First-principles data

r²SCAN predicts that monoclinic NaCuUS4 (#11) has a mean atomic volume of 21 Å³/atom. r²SCAN predicts that triclinic MgZrPbO5 (#2) (remark: without LO-TO splitting) has a highest phonon wavenumber at q = 0 (without LO–TO splitting) of 709 cm-1. r2SCAN+rVV10 gives P4/mmm FePt(001) on Pnnm RuP2(101) a shortest interatomic distance across the interface of 2.28 Å and a potential step due to the interface dipole of -0.226 eV. r²SCAN gives the (1 0 1) facet of tetragonal CoSn2 (#140) (terminated by Sn over Co) an azimuthally averaged tensile surface stress of 1.6 N/m. r²SCAN gives monoclinic Ta2Nb3C4 (#12) a principal component of the electric field gradient at the tantalum site of -15.7 ×10²¹ V/m², an EFG asymmetry (Ta) of 0.17, a size of the Ta NMR quadrupolar coupling CQ of 1203 MHz and a highest nuclear quadrupole resonance frequency of tantalum of 257 MHz. r²SCAN gives monoclinic RbCuSeTe2 (#15) a lowest Γ-point phonon frequency excluding acoustic modes (imaginary reported as negative) of -27.77 cm-1. r²SCAN gives trigonal NdAl2Ge2 (#164) a real part ε1 of the complex permittivity for 633 nm light of 8.7 and an imaginary part of the dielectric constant at a wavelength of 633 nm of 13. r²SCAN gives a neutral vacancy on the Ge sublattice (VGe) (site 2 of 7) in trigonal Ge7SiC4 (#156) (36-atom supercell, elemental reference states) a formation energy of -1.7 eV. r²SCAN gives triclinic Pd2Al13 (#2) an elastic constant C44 of 48.4 GPa, an elastic constant C55 of 50.0 GPa, an elastic constant C66 of 51.1 GPa, an elastic constant C14 of -1.4 GPa, an elastic constant C15 of -0.7 GPa and an elastic constant C16 of -14.1 GPa. r²SCAN predicts that monoclinic HfNb5C6 (#12) has a mean atoms-in-molecules (AIM) charge on Hf of 2.04 e, a mean atoms-in-molecules (AIM) charge on Nb of 1.85 e and a mean atoms-in-molecules (AIM) charge on C of -1.88 e. r²SCAN predicts that the (171) surface of Ti3Mo2Tc2 (Cmcm) has a work function φ of 4.5 eV. PET-OMat-S (machine-learned potential) predicts that trigonal Cd2MgSTe2 (#156) has a lowest Γ-point phonon frequency excluding acoustic modes (imaginary reported as negative) of 27.12 cm-1, an isotropic average of the lattice thermal conductivity tensor at 300 K of 4.306 W m-1 K-1, a κph(300 K) perpendicular to the c axis of 4.485 W m-1 K-1, a c-axis phonon thermal conductivity κph at T = 300 K of 3.950 W m-1 K-1 and a mean κ_lat of the monoisotopic crystal at T = 300 K of 4.391 W m-1 K-1. MACE-MPA-0 (machine-learned potential) gives tetragonal Pt2NiGa (#123) a lowest Γ-point phonon frequency excluding acoustic modes (imaginary reported as negative) of 83.94 cm-1. r²SCAN gives orthorhombic NbFeAl (#74) a worst-axis ρ0λ of 30.4 ×10⁻¹⁶ Ω m². r²SCAN predicts that hexagonal SrPt2Cu3 (#191) has an electronic density of states N(EF) with SO coupling of 0.35 per eV per atom. r²SCAN gives orthorhombic VNbP2 (#26) (using the VWP2 cell parameters) an average distance from each atom to its closest neighbor of 2.371 Å and a ⟨dNN⟩ (Nb site, 10-fold coordination) of 2.663 Å. r2SCAN+rVV10 predicts that tetragonal HgCd3Te4 (#115) has an average QTAIM atomic volume of Hg of 29.9 Å^3, an average QTAIM atomic volume of Cd of 24.6 Å^3 and an average QTAIM atomic volume of Te of 43.3 Å^3. PBEsol gives monoclinic Sc4Ni6SnGe3 (#6) an enthalpy of formation of -0.7 eV per atom. vdW-DF-cx predicts that La5Ge3 (P63/mcm) has an enthalpy of formation of -0.7 eV per atom. HSE06 predicts that the (0 0 1) facet of monoclinic FeTaO4 (#13) (terminated by 2 O over FeTa, from the bulk band edges) has a surface ionisation energy of 8.1 eV. r²SCAN gives tetragonal FeCo5Zn2B2 (#127) a net magnetic moment μ of 0.0 Bohr magnetons per atom. PBEsol gives tetragonal IrIn6 (#123) (-1% biaxial strain parallel to (001)) a lowest Γ-point phonon frequency excluding acoustic modes (imaginary reported as negative) of 25.99 cm-1. r²SCAN gives monoclinic Hf2RuAu6 (#12) a free-carrier plasma energy without interband screening of 3.89 eV, a lowest principal unscreened plasma frequency of 3.41 eV, a ħω of the lowest plasmon of 11.81 eV, a solar absorptance of an opaque sample of 45 %, a visible transmittance T_vis at a film thickness of 10 nm of 20 % and an energy width ΔE of the hyperbolic window of 0.00 eV. r²SCAN gives tetragonal Hf4RhGa (#97) an elastic constant C11 of 214 GPa, an elastic constant C12 of 115 GPa, an elastic constant C13 of 100 GPa, an elastic constant C33 of 194 GPa, an elastic constant C44 of 57.5 GPa and an elastic constant C66 of 33.8 GPa.